{"compound": "orthorhombic PuCr₂B₆", "space_group": "Immm, #71", "method": "r²SCAN", "E_form [eV atom⁻¹]": -0.57}
{"compound": "orthorhombic LaPtGe₂", "space_group": "Immm, #71", "method": "r²SCAN", "E_form [eV atom⁻¹]": -0.99}
{"compound": "rhombohedral GaTa(BO₃)₂", "space_group": "R-3, #148", "method": "r²SCAN", "E_form [eV atom⁻¹]": -2.43}
{"compound": "orthorhombic HIO", "space_group": "Pnma, #62", "method": "r²SCAN+rVV10", "E_form [eV atom⁻¹]": -0.49}
{"compound": "cubic PrMgIn₆", "space_group": "Fm-3m, #225", "method": "r²SCAN+rVV10", "E_form [eV atom⁻¹]": -0.28}
{"compound": "SrHgZn", "space_group": "P63/mmc", "method": "r²SCAN", "E_form [eV atom⁻¹]": -0.42}
{"compound": "tetragonal Mn₂Ir₄ZnGa", "space_group": "P4/mmm, #123", "method": "r²SCAN", "E_form [eV atom⁻¹]": -0.43}
{"compound": "orthorhombic Mn₂V₃O₅", "space_group": "Immm, #71", "method": "r²SCAN+U", "E_form [eV atom⁻¹]": -2.06}
{"compound": "tetragonal Cd(IO₃)₂", "space_group": "I-4, #82", "method": "r²SCAN+rVV10", "E_form [eV atom⁻¹]": -0.57}
{"compound": "tetragonal Sr₂GaTaO₆", "space_group": "I4/m, #87", "method": "GGA-PBEsol", "E_form [eV atom⁻¹]": -2.86}
{"compound": "rhombohedral NaLa₂TaO₆", "space_group": "R-3, #148", "method": "r²SCANh", "E_form [eV atom⁻¹]": -3.33}
{"compound": "orthorhombic MnFeB", "space_group": "Fmmm, #69", "method": "r²SCAN", "E_form [eV atom⁻¹]": -0.22}
{"compound": "orthorhombic ZnBeSi₂O₆", "space_group": "C222, #21", "method": "r²SCAN", "E_form [eV atom⁻¹]": -2.64}
{"compound": "tetragonal ScRh₂Pb", "space_group": "I4/mmm, #139", "method": "r²SCAN", "E_form [eV atom⁻¹]": -0.68}
{"compound": "hexagonal WReS₂Te₂", "space_group": "P-6m2, #187", "method": "rev-vdW-DF2", "remark": "doubtful: it includes the strain energy of another functional's geometry", "E_form [eV atom⁻¹]": -0.24}
{"compound": "cubic YMgCu₄", "space_group": "F-43m, #216", "method": "r²SCAN", "E_form [eV atom⁻¹]": -0.22}
{"compound": "monoclinic NH₂Cl", "space_group": "P2₁, #4", "method": "r²SCAN+D4", "E_form [eV atom⁻¹]": -0.12}
{"compound": "monoclinic Lu₂SnTe₄", "space_group": "C2/c, #15", "method": "r²SCAN+rVV10", "E_form [eV atom⁻¹]": -1.16}
{"compound": "tetragonal AgBiCu₂Te₄", "space_group": "I-42m, #121", "method": "r²SCAN", "E_form [eV atom⁻¹]": -0.08}
{"compound": "tetragonal Ta₄SiH₅", "space_group": "P4/nmm, #129", "method": "r²SCAN", "E_form [eV atom⁻¹]": -0.16}
{"compound": "CsFe2Ni4Se2", "space_group": "P4/mmm", "method": "GGA-PBE", "E_form [eV atom⁻¹]": -0.29}
{"compound": "W3Ni", "space_group": "Pm-3m", "method": "SCAN", "E_form [eV atom⁻¹]": 0.22}
{"compound": "Ba2TiO3", "space_group": "Immm", "method": "r²SCAN", "E_form [eV atom⁻¹]": -2.85}
{"compound": "rhombohedral Li₂SiF₆", "space_group": "R3, #146", "measured": "Li2SiF6 (P321): formation enthalpy -704.4 kcal/mol (298 K)", "method": "r²SCAN", "E_form [eV atom⁻¹]": -3.35}
{"compound": "tetragonal BaAl₂Se₄", "space_group": "I422, #97", "method": "r²SCAN+rVV10", "E_form [eV atom⁻¹]": -1.51}
{"compound": "orthorhombic Ca₂MgAsN", "space_group": "Ima2, #46", "method": "r²SCAN", "E_form [eV atom⁻¹]": -1.16}
{"compound": "orthorhombic FeTiF₈", "space_group": "Pmn2₁, #31", "method": "r²SCAN+U+rVV10", "E_form [eV atom⁻¹]": -2.81}
{"compound": "hexagonal YbHg₂", "space_group": "P6/mmm, #191", "method": "r²SCAN", "E_form [eV atom⁻¹]": -0.52}
{"compound": "tetragonal SrBrCl", "space_group": "P4/nmm, #129", "method": "HSE", "E_form [eV atom⁻¹]": -2.47}
{"compound": "hexagonal Ba₅Ta₂O₉Cl₂", "space_group": "P6₃/mmc, #194", "method": "r²SCAN", "E_form [eV atom⁻¹]": -3.21}
{"compound": "orthorhombic RbMnPO₄", "space_group": "Pna2₁, #33", "method": "r²SCAN+U", "E_form [eV atom⁻¹]": -2.48}
{"compound": "monoclinic K₄LiNb₃O₁₀", "space_group": "Cm, #8", "method": "r²SCAN", "E_form [eV atom⁻¹]": -2.54}